Calculated properties

| Compound | Symmetry | Theory | Magnetic moment [μB/formula unit] |
|---|---|---|---|
| Ni3Zn4Ge4 | P-43m | r2SCAN | 0.00 |